r2SCAN gives CaFe2O4-type BaGd2O4 a vibrational entropy at 50 K of 16.8 J/(mol K), a vibrational entropy at 100 K of 56.0 J/(mol K), a vibrational entropy at 200 K of 129.5 J/(mol K), a vibrational entropy at 298 K of 186.2 J/(mol K), a vibrational entropy at 600 K of 298.9 J/(mol K) and a vibrational entropy at 1000 K of 386.4 J/(mol K). r2SCAN+rVV10 predicts that amorphous As20Ga15Ge9Te56 (remark: a learned potential made the glass) has a vibrational entropy (300 K) of 5.39 k_B per atom and a ZPE of 22.3 meV atom⁻¹. PBEsol+DMFT predicts that tetragonal MnRh3Al4 in P4/mmm has an electronic specific-heat coefficient γ of 52.376 mJ/(mol K²). r2SCAN gives orthorhombic LaVFe11 in Imm2 a distance to the convex hull of 83 meV atom⁻¹, a cohesion energy of 4.58 eV atom⁻¹, a D(E_F) of 0.50 per eV per atom, a band-structure Sommerfeld coefficient γ_band of 15.2 mJ/(mol K²) and a ρ_calc of 7.45 g/cm^3. r2SCAN gives C15 PrNi2 a distance to the convex hull of 32 meV atom⁻¹, a D(E_F) of 0.43 per eV per atom, a band-structure Sommerfeld coefficient γ_band of 3.00 mJ/(mol K²) and a ρ_calc of 8.82 g/cm^3. r2SCAN predicts that BaAuSF in Cmme has a constant-volume heat capacity at 50 K of 38.8 J/(mol K), a constant-volume heat capacity at 100 K of 66.0 J/(mol K), a constant-volume heat capacity at 200 K of 87.6 J/(mol K), a constant-volume heat capacity at 298 K of 93.6 J/(mol K), a constant-volume heat capacity at 600 K of 98.0 J/(mol K) and a constant-volume heat capacity at 1000 K of 99.2 J/(mol K). r2SCAN+rVV10 predicts that orthorhombic Ca3SnCl2 in Immm has a distance to the convex hull of 142 meV atom⁻¹, a cohesion energy of 3.77 eV atom⁻¹, a D(E_F) of 0.05 per eV per atom, a band-structure Sommerfeld coefficient γ_band of 0.72 mJ/(mol K²), a ρ_calc of 3.03 g/cm^3 and an energy of formation including the spin-orbit interaction of -1.653 eV atom⁻¹. r2SCAN gives monoclinic La2MgIrO6 in P21/c a constant-volume heat capacity at 50 K of 36 J/(mol K), a constant-volume heat capacity at 100 K of 89 J/(mol K), a constant-volume heat capacity at 200 K of 163 J/(mol K), a constant-volume heat capacity at 298 K of 200 J/(mol K), a constant-volume heat capacity at 600 K of 235 J/(mol K) and a constant-volume heat capacity at 1000 K of 244 J/(mol K). r2SCAN predicts that YScAg4 in Cmmm has a distance to the convex hull of 13 meV atom⁻¹, a cohesion energy of 3.56 eV atom⁻¹, a D(E_F) of 0.37 per eV per atom, a band-structure Sommerfeld coefficient γ_band of 5.28 mJ/(mol K²) and a ρ_calc of 7.86 g/cm^3. r2SCAN predicts that cubic TaNiGa in F-43m has a constant-volume heat capacity at 50 K of 14.4 J/(mol K), a constant-volume heat capacity at 100 K of 40.8 J/(mol K), a constant-volume heat capacity at 200 K of 62.7 J/(mol K), a constant-volume heat capacity at 298 K of 69.0 J/(mol K), a constant-volume heat capacity at 600 K of 73.2 J/(mol K) and a constant-volume heat capacity at 1000 K of 74.4 J/(mol K). r2SCAN predicts that monoclinic Ta2V4Zn3N3 in C2/c has a distance to the convex hull of 56 meV atom⁻¹, a cohesion energy of 5.22 eV atom⁻¹, a D(E_F) of 0.46 per eV per atom, a band-structure Sommerfeld coefficient γ_band of 13.0 mJ/(mol K²), a ρ_calc of 9.44 g/cm^3 and an energy of formation including the spin-orbit interaction of -0.766 eV atom⁻¹. r2SCAN, quasi-harmonic to first order, at constant pressure, with the electrons' part, if any predicts that triclinic aluminium vanadate (AlVO4) in P-1 has a heat capacity at constant pressure at 300 K (r2SCAN) of 102.0 J/(mol K). PBEsol+DMFT predicts that Nb3Au in Pm-3n has an electronic specific-heat coefficient γ of 21.344 mJ/(mol K²). In the lab, Nb3Au (Pm-3n) shows a Sommerfeld coefficient of 22.84 mJ/(mol K²) (A15). r2SCAN gives the CoBi3 phase a relative formation volume ΔV_f/V_elements of -11.25 %, a formation enthalpy of 56.48 kJ/mol and a signed distance to the convex hull of competing phases (negative if stable) of 56.48 kJ/mol. PBEsol+DMFT gives CuFe2Si in Fm-3m an electronic specific-heat coefficient γ of 28.592 mJ/(mol K²). PET-OMAD-S (machine-learned potential) predicts that tetragonal LaY2InN in P4/mmm has an orientation-averaged linear thermal expansion coefficient α_L(300 K) of 9.269 ppm/K, a mode-averaged Grüneisen parameter at T = 300 K of 1.311, an isobaric heat capacity at 300 K of 118.45 J/(mol K) and an entropy at 298.15 K of 188.05 J/(mol K).